DFT results

Mg₂BN₂Br [C2/c, monoclinic] by r2SCAN => field gradient Vzz (Br) 9.95 ×10²¹ V/m², field gradient's asymmetry (Br) 0.94, quadrupole coupling size (Br) 74.3 MHz, highest NQR line (Br) 42.2 MHz
Fe₄CoIr₅ [Pmmm, orthorhombic] by r2SCAN => field gradient Vzz (Co) -10.8 ×10²¹ V/m², quadrupole coupling size (Co) 110 MHz, highest NQR line (Co) 23.4 MHz
AcPdPt₂Ga₂ [P3̄m1, trigonal] by r2SCAN => field gradient Vzz (Ga) 7.54 ×10²¹ V/m², field gradient's asymmetry (Ga) 0.00, quadrupole coupling size (Ga) 31.2 MHz, highest NQR line (Ga) 15.6 MHz
La4ZrAs5 [I4] by r²SCAN+rVV10 => field gradient Vzz (La) 4.03 ×10²¹ V/m², field gradient's asymmetry (La) 0.08, quadrupole coupling size (La) 20.1 MHz, highest NQR line (La) 4.30 MHz, field gradient Vzz (Zr) 7.62 ×10²¹ V/m², field gradient's asymmetry (Zr) 0.00
CaYO(BO₃) [Pnma, orthorhombic] by r2SCAN => field gradient Vzz (Ca) -3.78 ×10²¹ V/m², field gradient's asymmetry (Ca) 0.30, quadrupole coupling size (Ca) 3.73 MHz, highest NQR line (Ca) 0.793 MHz, field gradient Vzz (Y) 9.88 ×10²¹ V/m², field gradient's asymmetry (Y) 0.24
VNi4Ge [C2/m] by r2SCAN => field gradient Vzz (V) -2.42 ×10²¹ V/m², field gradient's asymmetry (V) 0.27, quadrupole coupling size (V) 3.04 MHz, highest NQR line (V) 0.648 MHz, field gradient Vzz (Ge) -5.85 ×10²¹ V/m², field gradient's asymmetry (Ge) 0.10
Rb₂Rh(IO₃)₆ [R3̄, rhombohedral] by r2SCAN => field gradient Vzz (I) -54.4 ×10²¹ V/m², field gradient's asymmetry (I) 0.30, quadrupole coupling size (I) 906 MHz, highest NQR line (I) 267 MHz
C₇H₇Cl₂NO₂S [P1̄, triclinic] by r²SCAN+rVV10 => field gradient Vzz (N) -9.90 ×10²¹ V/m², field gradient's asymmetry (N) 0.35, quadrupole coupling size (N) 4.89 MHz, highest NQR line (N) 4.10 MHz, field gradient Vzz (S) 5.16 ×10²¹ V/m², field gradient's asymmetry (S) 0.36
KCdAuS₂ [P2/c, monoclinic] by r²SCAN+rVV10 => field gradient Vzz (S) 6.10 ×10²¹ V/m², field gradient's asymmetry (S) 0.31, quadrupole coupling size (S) 10.2 MHz, highest NQR line (S) 5.21 MHz
double perovskite Sr₂TmRuO₆ by r2SCAN => field gradient Vzz (Sr) -4.13 ×10²¹ V/m², field gradient's asymmetry (Sr) 0.55, quadrupole coupling size (Sr) 30.5 MHz, highest NQR line (Sr) 4.95 MHz, field gradient Vzz (Ru) 0.40 ×10²¹ V/m², field gradient's asymmetry (Ru) 0.98
Nb₄GeB₂P [P6̄m2, hexagonal] by r2SCAN => field gradient Vzz (Ge) -15.1 ×10²¹ V/m², field gradient's asymmetry (Ge) 0.00, quadrupole coupling size (Ge) 71.4 MHz, highest NQR line (Ge) 11.9 MHz, field gradient Vzz (B) -0.04 ×10²¹ V/m², field gradient Vzz (P) -1.84 ×10²¹ V/m²